We ran PBEsol on 1T-TiS2 (space group P-3m1) and found that its cell volume (3 atoms) is 55.02 Å³.
When the Mn-Ni-Zn compound Mn3NiZn4 (space group Cmmm) is calculated with SevenNet-l3i5 (machine-learned potential), the cell volume is 211.4 Å³, the number of atoms in the cell is 16 and the volume per atom is 13.21 Å³.
We ran PBEsol on In3GaP3As (space group Cm) and found that its cell volume is 394.0 Å³, its number of atoms in the cell is 16 and its volume per atom is 24.63 Å³.
When BeAl2HfN4 (beryllium aluminum hafnium nitride) (space group Pc) is calculated with r2SCAN, the cell volume (16 atoms) is 172.2 Å³ and the volume per atom is 10.76 Å³.
When Sc2CoNi5B4 (scandium cobalt nickel boride) (space group Cmmm) is calculated with HSE06, the cell volume (Z = 2) is 244.7 Å³.
We ran SevenNet-l3i5 (machine-learned potential) on Sr3Cu2O5 (strontium copper oxide) (space group Cmmm) and found that its cell volume is 287.0 Å³ and its number of atoms in the cell is 20.
When 1T-TaSe2 (space group P-3m1) is calculated with LDA, the cell volume (Z = 1) is 60.94 Å³.
We ran PBEsol on TiIrCoGe (titanium iridium cobalt germanide) (space group I-4m2) and found that its cell volume (Z = 2) is 105.0 Å³.
We ran PBEsol on the Nb-Ir-Co compound NbIrCo2 (space group Amm2) and found that its cell volume (16 atoms) is 203.5 Å³.
When Tl3TaTe4 (thallium tantalum telluride) (space group I-43m) is calculated with r2SCAN+rVV10, the cell volume (16 atoms) is 569.0 Å³ and the volume per atom is 35.56 Å³.
We ran PET-OMat-S (machine-learned potential) on cubic cadmium difluoride and found that its cell volume is 165.6 Å³ and its number of atoms in the cell is 12.
When Cu2NiAsS4 (space group I-42m) is calculated with MACE-MPA-0 (machine-learned potential), the cell volume is 292.1 Å³, the number of atoms in the cell is 16 and the volume per atom is 18.26 Å³.
When the Sr-Ca-Ag-In compound SrCaAg3In (space group Cm) is calculated with HSE12s, the cell volume (12 atoms) is 316.6 Å³.
When SnAgSi2Te4 (space group P2/m) is calculated with r2SCAN, the cell volume (8 atoms) is 208.6 Å³ and the volume per atom is 26.08 Å³.
When Lu2Sc4Al2N (space group I4/mmm) is calculated with r2SCAN+SOC, the cell volume (Z = 2) is 364.5 Å³ and the volume per atom is 20.25 Å³.
When Tl2AcAgTe3 (thallium actinium silver telluride) (space group R3m) is calculated with r2SCAN+rVV10, the cell volume (hexagonal axes, 21 atoms) is 743.8 Å³ and the volume per atom is 35.42 Å³.
When TiV3Al2C2 (titanium vanadium aluminum carbide) (space group P3m1) is calculated with PET-OMat-S (machine-learned potential), the cell volume (Z = 1) is 99.86 Å³.
We ran PET-OMAD-S (machine-learned potential) on InGaO3 (space group Cm) and found that its cell volume is 239.9 Å³ and its number of formula units Z is 4.
When AuPS2 (space group Cm) is calculated with vdW-DF3-opt1, the cell volume (Z = 2) is 170.8 Å³ and the volume per atom is 21.35 Å³.
When LiScVO4 (space group Imma) is calculated with PBE+U, the cell volume is 319.8 Å³ and the number of atoms in the cell is 28.
When Al2In2N3P (space group P3m1) is calculated with HSE06, the cell volume is 118.1 Å³ and the number of formula units Z is 1.
We ran r2SCAN on K2SrTa2O7 (potassium strontium tantalum oxide) (space group I4/mmm) and found that its cell volume is 344.6 Å³ and its number of atoms in the cell is 24.
When BiCsSSe (space group R3m) is calculated with PBEsol, the cell volume (hexagonal axes) is 375.5 Å³, the number of atoms in the cell is 12 and the volume per atom is 31.29 Å³.
When KBe4As3 (space group P4/mmm) is calculated with HSE06, the cell volume (8 atoms) is 138.9 Å³.
When AgKMnTe2 (silver potassium manganese telluride) (space group I-4m2) is calculated with PBEsol, the cell volume (Z = 2) is 280.0 Å³ and the volume per atom is 28.00 Å³.
We ran PET-MAD-S 1.6+D3(BJ) (machine-learned potential) on ordered W0.25Mo0.75S1.75Se0.25 (space group P3m1) and found that its cell volume is 217.6 Å³ and its number of atoms in the cell is 12.
We ran r2SCAN+U+rVV10 on Mg9MnO16As2 (space group R-3m) and found that its cell volume (hexagonal axes) is 850.9 Å³ and its number of formula units Z is 3.
When B2 TiZn (space group Pm-3m) is calculated with r2SCAN, the cell volume is 30.42 Å³ and the number of atoms in the cell is 2.
When La3Al4Sn2 (space group C2/m) is calculated with r2SCAN, the cell volume (18 atoms) is 476.3 Å³.
We ran r2SCAN on NaCl-type tin monotelluride and found that its cell volume is 258.3 Å³ and its number of atoms in the cell is 8.
When AgAuIn2O4 (space group P2/m) is calculated with SevenNet-l3i5+D3(BJ) (machine-learned potential), the cell volume is 120.8 Å³ and the number of atoms in the cell is 8.
We ran PBE on La2FeNiGa4 (space group Amm2) and found that its cell volume (16 atoms) is 325.2 Å³ and its volume per atom is 20.33 Å³.